Ta4Se3S5 (R3m) by TM (remark: doubtful: it includes the strain energy of another functional's geometry) -> energy relative to the Cm order with 58% unlike pairs 1.645 meV/atom